{"formula": "LaAl2Si2", "sg": "P-3m1", "xc": "r²SCAN", "energy above hull [meV/atom]": 0.0, "cohesive energy [eV/atom]": 4.55, "states at Fermi level [per eV per atom]": 0.36, "unenhanced Sommerfeld coefficient [mJ/(mol K²)]": 4.30, "density [g/cm³]": 3.80}
{"formula": "CaPd5In2", "sg": "Immm", "xc": "r²SCAN", "energy above hull [meV/atom]": 87, "cohesive energy [eV/atom]": 3.98, "states at Fermi level [per eV per atom]": 0.34, "unenhanced Sommerfeld coefficient [mJ/(mol K²)]": 6.32, "density [g/cm³]": 8.77}
{"formula": "Y3RuZn", "sg": "Fmmm", "xc": "r²SCAN", "energy above hull [meV/atom]": 31, "cohesive energy [eV/atom]": 4.36, "states at Fermi level [per eV per atom]": 0.75, "unenhanced Sommerfeld coefficient [mJ/(mol K²)]": 8.80, "density [g/cm³]": 6.04}
{"formula": "Ti4Mn2Ga5", "sg": "P2/m", "xc": "r²SCAN", "energy above hull [meV/atom]": 120, "cohesive energy [eV/atom]": 3.91, "states at Fermi level [per eV per atom]": 0.53, "unenhanced Sommerfeld coefficient [mJ/(mol K²)]": 13.6, "density [g/cm³]": 6.30}